Calculated properties

| Crystal | Space group | Case | Theory | Result | lab value |
|---|---|---|---|---|---|
| K2BaGe2Te2O12 | P-3 | - | a learned potential, harmonic, on a structure that the potential relaxed and DFT didn't | ratio of the lowest phonon gap's upper edge to its lower (1 if there is no gap) by a learned potential 1.1; zero-point energy by a learned potential 72.0 meV per atom; vibrational entropy at 298 K by a learned potential 357 J/(mol K) | - |
| LiCa4B3O9 | Cc | - | a learned potential, harmonic, on a structure that the potential relaxed and DFT didn't | ratio of the lowest phonon gap's upper edge to its lower (1 if there is no gap) by a learned potential 1.03; zero-point energy by a learned potential 90.9 meV per atom; vibrational entropy at 298 K by a learned potential 277 J/(mol K) | - |
| RbInSn2Te6 | P1 | element: Rb | a learned potential, harmonic, on a structure that the potential relaxed and DFT didn't | ratio of the lowest phonon gap's upper edge to its lower (1 if there is no gap) by a learned potential 1.47; zero-point energy by a learned potential 18.7 meV per atom; vibrational entropy at 298 K by a learned potential 490 J/(mol K); mean frequency of Rb's vibrations by a learned potential 59 cm⁻¹ | - |
| Hf9Ge5Te7 | P3m1 | - | PET-MAD, harmonic (on a structure that the potential relaxed and DFT didn't) | ratio of the lowest phonon gap's upper edge to its lower (1 if there is no gap) by a learned potential 1.14; zero-point energy by a learned potential 23.9 meV per atom; vibrational entropy at 298 K by a learned potential 850 J/(mol K); harmonic heat capacity at 298 K by a learned potential 504 J/(mol K) | - |
| Sr2Sb2O2S3 | C2 | - | a learned potential, harmonic, on a structure that the potential relaxed and DFT didn't | ratio of the lowest phonon gap's upper edge to its lower (1 if there is no gap) by a learned potential 1.02; zero-point energy by a learned potential 39.7 meV per atom; vibrational entropy at 298 K by a learned potential 282.6 J/(mol K) | - |
| CaCO3 | R32 | - | PET-OMAD, harmonic (on a structure that the potential relaxed and DFT didn't) | ratio of the lowest phonon gap's upper edge to its lower (1 if there is no gap) by a learned potential 1.88; zero-point energy by a learned potential 97.9 meV per atom; vibrational entropy at 298 K by a learned potential 97.0 J/(mol K); harmonic heat capacity at 298 K by a learned potential 80.5 J/(mol K) | CaCO3 (R-3c): standard entropy = 92.6 J/(mol K) (298 K); CaCO3 (phase not stated): heat capacity = 81.25 J/(mol K) (298 K, polymorph not named, listed separately from calcite) |
| Lu7Y2Pd6Cu | P4mm | element: Y | a learned potential, harmonic, on a structure that the potential relaxed and DFT didn't | ratio of the lowest phonon gap's upper edge to its lower (1 if there is no gap) by a learned potential 1; zero-point energy by a learned potential 17.7 meV per atom; vibrational entropy at 298 K by a learned potential 734 J/(mol K); mean frequency of Y's vibrations by a learned potential 112 cm⁻¹; root-mean-square displacement of Y along one axis at 298 K by a learned potential 0.099 Å | - |
| KRhTe2 | P-3m1 | element: Te | a learned potential, harmonic, on a structure that the potential relaxed and DFT didn't | ratio of the lowest phonon gap's upper edge to its lower (1 if there is no gap) by a learned potential 1.09; zero-point energy by a learned potential 25.2 meV per atom; vibrational entropy at 298 K by a learned potential 152.4 J/(mol K); mean frequency of Te's vibrations by a learned potential 122 cm⁻¹; root-mean-square displacement of Te along one axis at 298 K by a learned potential 0.089 Å | - |